| Crystal | Space group | Case | Theory | Result |
|---|---|---|---|---|
| rhombohedral SrZnNBr | R-3m, rhombohedral | - | PET-MAD-S 1.6+D3(BJ) (machine-learned potential) | formation energy -1.0 eV/atom |
| monoclinic Sc₄V₂Al₃C₃ | C2/c, monoclinic | - | r2SCAN meta-GGA | formation energy -0.6 eV/atom |
| Cd2Hg2ZnS5 | I-4m2 | (100) surface, 4.0 Å film | HSEsol | computed band gap Eg 2.6 eV |
| monoclinic Rb₃Ba₂USe₆ | C2/m, monoclinic | - | HSE06 hybrid DFT | computed band gap Eg 2.2 eV |